compound & symmetry & functional & remark & result \\
\hline
lithium tantalate & P-1 & MACE-MPA-0 (machine-learned potential) & - & volume of the conventional unit cell 127.8 Å³; number of formula units Z 2 \\
Ti4Al2CN & P-3m1 & DFT-PBE & - & unit cell volume (8 atoms) 109.1 Å³ \\
Ti7GaN2 & Fm-3m & SevenNet-0 (machine-learned potential) & - & unit cell volume 571.9 Å³; number of atoms in the cell 40; volume per atom 14.30 Å³ \\
TiNb2O3 & P4/mmm & r²SCAN+U & - & unit cell volume 72.48 Å³; number of atoms in the cell 6 \\
Bi12AuTa3O28 & P1 & hybrid DFT (HSE06) & - & unit cell volume 666.2 Å³; number of atoms in the cell 44 \\
LiCuMnO4 & Imma & DFT (r2SCAN) & - & volume of the unit cell (28 atoms) 271.0 Å³ \\
Hf3MnN & Cmcm & r²SCAN+rVV10 & - & unit cell volume 307.6 Å³; number of formula units Z 4 \\
CsAu & Fm-3m & DFT (r2SCAN) & - & unit cell volume 386.0 Å³; number of formula units Z 4 \\
Cs5AgBr4 & I4/mmm & r²SCAN+D4 & - & volume of the unit cell (20 atoms) 982.9 Å³ \\
Na2LiSi2B6 & P-3m1 & DFT (r2SCAN) & - & unit cell volume (22 atoms) 287.8 Å³ \\
cryolite-type sodium hexafluoroscandate & - & r²SCAN+D3(BJ) & - & volume of the unit cell (Z = 2) 253.1 Å³; volume per atom 12.65 Å³ \\
KBeMnSe3 & Cmcm & DFT (r2SCAN) & - & conventional cell volume 552.2 Å³; number of formula units Z 4 \\
Mg6InGa & P4/mmm & DFT (r2SCAN) & - & unit-cell volume 169.2 Å³; number of atoms in the cell 8 \\
ordered Si0.5Sn0.5 & I-4m2 & MACE-MPA-0 (machine-learned potential) & - & unit-cell volume (4 atoms) 86.80 Å³ \\
MgAl10O16 & R3m & DFT (r2SCAN) & - & cell volume V (hexagonal axes, Z = 3) 751.7 Å³ \\
CaPbZr2S6 & Pmm2 & DFT (r2SCAN) & doubtful: it relaxed to a cell whose proportions differ from the given one's by over 8% & volume of the conventional unit cell 267.4 Å³; number of atoms in the cell 10; volume per atom 26.74 Å³ \\